Compound & Space group & System & measured & Method & Result \\
\hline
antiperovskite Ca$_{3}$NSb & - & ε$_{biax}$ = -2% in the (111) plane & - & PET-OMAD-S (machine-learned potential) & average lattice thermal conductivity at room temperature 6.529 W/(m·K); lattice thermal conductivity perpendicular to the c axis at room temperature 6.761 W/(m·K); lattice thermal conductivity parallel to c (300 K) 6.063 W/(m·K); average κ$_{L}$ at room temperature (isotopically pure) 6.643 W/(m·K) \\
FeAs2 & Pnnm & at 20 GPa & - & PET-OMAD-S (machine-learned potential) & average lattice thermal conductivity at room temperature 64.28 W/(m·K); average κ$_{L}$ at room temperature (isotopically pure) 64.73 W/(m·K) \\
3C-SiC & F-43m & +1% biaxial strain in the (001) plane & unstrained SiC (β (3C), F-43m): thermal conductivity = 490 W/(m K) (single crystal, 300 K); unstrained SiC (β, F-43m): thermal conductivity = 4.9 W/(cm K), or 490 W/(m K) & PET-MAD-S 1.6 (machine-learned potential) & average lattice thermal conductivity at room temperature 446.5 W/(m·K); lattice thermal conductivity perpendicular to the c axis at room temperature 452.2 W/(m·K); lattice thermal conductivity parallel to c (300 K) 435.1 W/(m·K); average κ$_{L}$ at room temperature (isotopically pure) 503.8 W/(m·K) \\
BiKS$_{2}$ & #166 & - & - & PET-OMAD-S (machine-learned potential) & average lattice thermal conductivity at room temperature 2.033 W/(m·K); lattice thermal conductivity perpendicular to the c axis at room temperature 2.395 W/(m·K); lattice thermal conductivity parallel to c (300 K) 1.308 W/(m·K); average κ$_{L}$ at room temperature (isotopically pure) 2.036 W/(m·K) \\